Computed values

Calculations on the Hf-Au compound HfAu4 [#87] with DFT (PBEsol) yield a lowest zone-center optical phonon frequency (negative if imaginary) of 78.47 1/cm.

With BEEF-vdW, we obtain for a neutral Te-site vacancy (VTe) (site 3 of 4) in zirconium tantalum niobium telluride (Zr2TaNbTe8) [#164] (36-atom host supercell, chemical potentials taken from the elemental phases) (remark: doubtful: it includes the strain energy of another functional's geometry) an E_f of 2.24 eV.

Calculations on the (100) surface of indium telluride (In7Te) [#225] with r2SCAN+rVV10 yield a specific surface energy of 0.47 J/m2.

Calculations on AlAsO3 [Pnma] with r2SCAN+rVV10 yield a theoretical VBM–CBM gap of 4.05 eV.